First-principles data

RbFePaO5 [C2/c] by r2SCAN+U => total magnetic moment per atom 0.00 μB/atom
Ga2AlB2P5 [Cm, No. 8] by MACE-MPA-0 (machine-learned potential) (remark: without LO-TO splitting) => top zone-centre optical mode 506 1/cm